Simulation summary

According to HSE06+D3, H3OI (space group R3m, no. 160) has a computed minimum direct band gap of 4.972 eV.
According to r2SCAN+rVV10, Tl2Se3(11-23) (space group R-3m, no. 166) has a specific surface energy of 0.4 J/m².
According to r2SCAN meta-GGA, Sc4TiRh5 (space group P4/mmm) has a Sc 3d electron count per atom (filled states) of 1.8, a Sc 3d-band center vs. EF (occupied states) of -2.84 eV, a Ti 3d electron count per atom (filled states) of 2.7, a Ti 3d-band center vs. EF (occupied states) of -2.92 eV, a Rh 4d electron count per atom (filled states) of 8.4 and a Rh 4d-band center vs. EF (occupied states) of -3.16 eV.
According to MS0, Sn3Si7 (space group I-4m2, no. 119) (at 0.5 GPa) has a V/N of 24 Å³/atom.
At the the Boltzmann equation for a metal (r2SCAN, scaled by Ziman's formula, with PBEsol's spin-orbit correction) level, Ta2WMo3 (space group P4mm) (spin-orbit: if heavy) shows a ρph(77 K) from Ziman's formula (r2SCAN, with any SOC correction) of 0.57 μΩ cm.
At the r2SCAN meta-GGA level, TaVCN (space group R-3m, no. 166) shows a V/N of 10 Å³/atom.
At the r2SCAN+rVV10 level, Sr2In3PaSe6 (space group C2/m) shows a Vzz(Sr) of 1.88 ×10²¹ V/m², a Sr-site field-gradient asymmetry parameter of 0.67, a magnitude of CQ(Sr) of 13.9 MHz, a frequency of the uppermost Sr NQR line of 2.23 MHz, a Vzz(Pa) of 8.45 ×10²¹ V/m² and a Pa-site field-gradient asymmetry parameter of 0.67.
At the r2SCAN with spin–orbit coupling level, holes in Bi2Ga4O9 (space group Pbam) shows a 900 K Seebeck coefficient when doped to 1e+18 carriers per cubic centimeter of 852 uV/K, a 900 K Seebeck coefficient when doped to 1e+19 carriers per cubic centimeter of 654 uV/K, a 900 K Seebeck coefficient when doped to 1e+20 carriers per cubic centimeter of 456 uV/K and a 900 K Seebeck coefficient when doped to 1e+21 carriers per cubic centimeter of 256 uV/K.
At the G0W0@HSE06 level, double perovskite Ba2MnWO6 (start: HSE06) shows a QP energy gap Eg from HSE06-based G0W0 of 3.96 eV, a smallest same-spin direct gap from G0W0 on top of HSE06 of 3.96 eV, a CBM exchange splitting (G0W0, HSE06 starting point) of 0.00 eV and a valence band edge spin splitting (HSE06+G0W0) of 0.00 eV.
At the r2SCAN+U+rVV10 level, K2Cu2MnCl6 (space group C2/m, no. 12) shows a hole effective mass along [010] of 1.8 m₀, a m* of holes at 11° from the a-axis of 5.1 m₀ and a mh at 11° to the (001) plane normal of 24 m₀.
According to r2SCAN meta-GGA, FeGa2Sn (space group Pnma, no. 62) has a crystallographic density Dx of 7.79 g cm⁻³, a formation energy ΔEcp relative to the most competing phases of 154 meV per atom, an E_coh of 3.33 eV atom⁻¹ and a Fermi-level density of states of 0.22 per eV per atom.
According to DFT (PBEsol), Sn2PbSi (space group P-6m2, no. 187) (-2% uniaxial strain along [0001]) has an E(ε) − E(0) of 2.883 meV per atom and a tension-positive uniaxial stress of -1.534 GPa.
According to r2SCAN+rVV10, cubic TiW (111) [bcc (111)] on hexagonal Ru (0001) has a W_sep of 5.23 J/m², a shortest distance across the interface of 2.49 Å and a contact potential Vc of -0.66 eV.
At the r2SCAN meta-GGA level, TiNiAl5 (space group P4/mmm, no. 123) shows an orbital-resolved DOS at EF for Ti 3d (eV⁻¹ per Ti atom) of 1.15, an orbital-resolved DOS at EF for Ni 3d (eV⁻¹ per Ni atom) of 0.30 and an orbital-resolved DOS at EF for Al 3p (eV⁻¹ per Al atom) of 0.20.
According to r2SCAN+U and HSE06, BiCrTiO6 (space group P4_2nm, no. 102) has a total (electronic + ionic) dielectric constant of 25.
According to DFT (PBEsol), YNbN2O (space group Ima2) has a total (electronic + ionic) dielectric constant of 137.
According to HSE06 hybrid DFT, CaY2ZrO6 (space group R3, no. 146) has a V/N of 14 Å³/atom.
At the r2SCAN meta-GGA level, BaZrTeO6 (space group P-31c, no. 163) shows a maximum polar-mode LO frequency ωLO of 706 cm^-1.
According to r2SCAN with spin–orbit coupling, electrons in Ba2MgO3 (space group C2/c) has a 300 K Seebeck coefficient when doped to 1e+18 carriers per cubic centimeter of -610 uV/K, a 300 K Seebeck coefficient when doped to 1e+19 carriers per cubic centimeter of -413 uV/K, a 300 K Seebeck coefficient when doped to 1e+20 carriers per cubic centimeter of -221 uV/K and a 300 K Seebeck coefficient when doped to 1e+21 carriers per cubic centimeter of -62 uV/K.
According to r2SCAN meta-GGA, NiAu6Zn (space group P4/mmm, no. 123) has a stiffness matrix element C11 of 197 GPa, a stiffness matrix element C12 of 122 GPa, a stiffness matrix element C13 of 143 GPa, a stiffness matrix element C33 of 182 GPa, a stiffness matrix element C44 of 35.0 GPa and a stiffness matrix element C66 of 17.1 GPa.
According to r2SCAN meta-GGA, half-Heusler MgPdSb has an absorption cross section per particle volume (C_abs/V) for a small sphere immersed in water, 400 to 700 nm of 25 μm²/μm³ and an absorption cross section per particle volume (C_abs/V) for a small sphere immersed in water, 700 to 1350 nm of 6.7 μm²/μm³.
At the r2SCAN meta-GGA level, GeSiON2 (space group P2_1, no. 4) (remark: signs depend on the cell's orientation) shows a piezoelectric stress constant (e34) of -0.15 C m⁻² and a piezoelectric stress constant (e36) of 0.05 C m⁻².
At the r2SCAN+rVV10 level, amorphous Al-B-Si-Sr-O (cation ratio Al:B:Si:Sr = 54:25:16:5) (remark: a learned potential made the glass) shows an amorphous limit of thermal conductivity (Cahill–Pohl) at 300 K of 1.2 W/(m·K), a high-T Cahill-Watson-Pohl minimum thermal conductivity of 1.4 W/(m·K), a longitudinal acoustic velocity of 6.45 km s⁻¹ and a transverse acoustic velocity of 3.61 km s⁻¹.
At the r2SCAN with HSE06 band edges level, a vacancy on the oxygen sublattice in RbLaW2O8 (space group C2/m, no. 12) (site 4i at 0.49 0 0.65) shows a (2+/+) double donor level above the valence band of 3.03 eV, a (2+/+) double donor level below the conduction band of 2.17 eV, a (+/0) donor level above the valence band of 3.33 eV, a (+/0) donor level below the conduction band of 1.86 eV, a (0/−) acceptor level above the valence band of 4.54 eV and a (0/−) acceptor level below the conduction band of 0.66 eV.
At the r2SCAN meta-GGA level, NiPdAgIn (space group F-43m) shows an orbital-resolved DOS at EF for Ni 3d (eV⁻¹ per Ni atom) of 0.83, an orbital-resolved DOS at EF for Pd 4d (eV⁻¹ per Pd atom) of 0.27, an orbital-resolved DOS at EF for Ag 4d (eV⁻¹ per Ag atom) of 0.061, an orbital-resolved DOS at EF for In 5s (eV⁻¹ per In atom) of 0.064 and an orbital-resolved DOS at EF for In 5p (eV⁻¹ per In atom) of 0.45.
According to HSE06 hybrid DFT, CrV2O6 (space group C2/m, no. 12) has a computed spin-resolved band gap (one channel) of 4.46 eV.
According to r2SCAN meta-GGA, Ba2Sn (space group Pnma, no. 62) (at 600 K) has a κ_lat (a axis) of 0.43 W/(m·K), a κL along b of 0.44 W/(m·K) and a lattice thermal conductivity along the c axis of 0.47 W/(m·K).
According to r2SCAN meta-GGA, a neutral vacancy on the selenium sublattice in GaSe2 (space group P-1, no. 2) (Se-rich) has a formation enthalpy of 0.8 eV.
At the r2SCAN meta-GGA level, 121Sb Mössbauer spectroscopy of Ti6InSb2 (space group P-62m, no. 189) shows a δIS (Sb, rel. to InSb) of 2.20 mm/s, a Sb quadrupole coupling constant of -3.53 mm/s, a Vzz(Sb) of 8.04 ×10²¹ V/m² and a Sb-site field-gradient asymmetry parameter of 0.00.
At the r2SCAN+rVV10 and r2SCAN level, MgAl2Te4 (space group I-4, no. 82) shows a stiffness matrix element C16 of 0.9 GPa.
At the HSE06 hybrid DFT level, BaMg2MnH8 (space group P-3m1, no. 164) shows a largest unsigned sphere-projected magnetic moment among manganese sites of 0.79 μ_B.
According to r2SCAN meta-GGA, Zr5Pb3Te (space group P6_3/mcm, no. 193) has a density of states at the Fermi energy of 0.29 per eV per atom.